DFT results

crystal; symmetry; case; functional; remark; result
Cd4Hg2Se2TeS3; C2; -; r2SCAN+D3(BJ); -; "hole effective mass m_h* harmonically averaged over directions 0.199 m_e; mixing energy relative to Cd2HgSeTe2 and Cd2HgSeS2 in the Imm2 structure 17.84 meV/atom"
Al1 Au1 Zr1; F-43m, #216; -; rSCAN; -; hole effective mass m_h* harmonically averaged over directions 0.294 m_e
As3 Sc5 Se3; Pmm2, #25; -; rMS-RPBEl; doubtful; hole effective mass m_h* harmonically averaged over directions 1.956 m_e
Ba1 Ge1 H1 In1; P3m1, #156; -; r2SCAN; -; hole effective mass m_h* harmonically averaged over directions 0.120 m_e
NaSr2SbO; P4/mmm; -; TASK; -; hole effective mass m_h* harmonically averaged over directions 0.250 m_e
Br1 H1 Te1 Zr1; R3m, #160; -; LDA; -; "hole effective mass m_h* harmonically averaged over directions 0.728 m_e; G_VRH 25.94 GPa; Young's modulus (Voigt–Reuss–Hill average) 64.43 GPa; stiffness matrix element C11 151.3 GPa; stiffness matrix element C12 35.32 GPa"
Cu2 Hf1 S4 Zn1; P-42m, #111; -; r2SCAN; doubtful; hole effective mass m_h* harmonically averaged over directions 1.260 m_e
Au2 Se4 Si1 Zn1; Pmn2_1, #31; uniaxial strain ε = -3% along [001]; r2SCAN; doubtful; hole effective mass m_h* harmonically averaged over directions 0.634 m_e
Ba3SrBi2O; Immm; -; LDA; -; hole effective mass m_h* harmonically averaged over directions 0.162 m_e
LaAuS2; Pnnm; -; r2SCAN; doubtful; hole effective mass m_h* harmonically averaged over directions 0.809 m_e
Ag1 Ga1 S1 Te1; I2_12_12_1, #24; -; r2SCAN; doubtful; hole effective mass m_h* harmonically averaged over directions 0.585 m_e
Ag1 Au1 Cs6 S2; P-6m2, #187; -; AM05; -; hole effective mass m_h* harmonically averaged over directions 3.237 m_e
Ag1 Au1 Rb2 Te2; C2/m, #12; -; r2SCAN; -; hole effective mass m_h* harmonically averaged over directions 0.836 m_e
Cs3 F6 Rh1; C2/m, #12; -; PBEsol; doubtful; hole effective mass m_h* harmonically averaged over directions 9.290 m_e
Ag2 Cd1 S3 Se1 Si1; Cm, #8; -; WC; -; hole effective mass m_h* harmonically averaged over directions 0.798 m_e
Ag1 Al1 Se2; Pna2_1, #33; -; r2SCAN; -; hole effective mass m_h* harmonically averaged over directions 0.556 m_e
Ba1 O8 Sr1 W2; I-4, #82; -; r2SCAN; -; hole effective mass m_h* harmonically averaged over directions 2.702 m_e
Hf1 O10 Ta2 W1; P4, #75; P = 10 GPa; r2SCAN; doubtful; hole effective mass m_h* harmonically averaged over directions 0.578 m_e
K3 Nb2 O8 Y1; P-3m1, #164; -; SCAN+rVV10; -; hole effective mass m_h* harmonically averaged over directions 3.268 m_e
Au1 Cs2 H5; I4mm, #107; under biaxial strain of -1% in the (001) plane; PBEsol; -; "hole effective mass m_h* harmonically averaged over directions 1.194 m_e; energy relative to the unstrained structure 0.337 meV/atom; ⟨σ_∥⟩ (tension positive) -0.175 GPa"
Na2 Pd1 S2; Cmc2_1, #36; -; OFR2; -; hole effective mass m_h* harmonically averaged over directions 1.771 m_e
YSc2GaN4; Pm; -; PBEsol; -; "hole effective mass m_h* harmonically averaged over directions 0.544 m_e; G_VRH 43.48 GPa; Young's modulus (Voigt–Reuss–Hill average) 118.1 GPa; Hill-averaged Poisson ratio 0.358; polycrystalline longitudinal sound velocity 6.522 km/s"
InGaAl2Sb4; P-4m2; -; SCAN; -; hole effective mass m_h* harmonically averaged over directions 0.100 m_e
W3MoO12; Pmm2; -1% biaxial strain in the (010) plane; r2SCAN; doubtful; hole effective mass m_h* harmonically averaged over directions 1.601 m_e